Computed values

r2SCAN+U+rVV10 run on Br6 Cr1 Rb4 in P4/mnc finished: net magnetization = 0.12 T